DFT results

When TiAlKO$_4$ (P31c, trigonal) is calculated with r²SCAN shifted to the HSE06 gap, the long-wavelength index of refraction is 1.67, the clamped-ion dielectric permittivity ε(∞) is 2.79, the optical constant n at 589 nm is 1.70, the long-wavelength birefringence is 0.003, the double refraction for 589 nm light is 0.002 and the Abbe's number is 39.